1. rhombohedral Y3VO6 [R-3, No. 148]: Boltzmann equation in r2SCAN+U+rVV10 relative contribution of phonon coherences to the lattice thermal conductivity at room temperature (BTE, r2SCAN+U) 12.00 %, average frequency-normalised phonon broadening at room temperature from r2SCAN+U Boltzmann transport calculations 2.40 %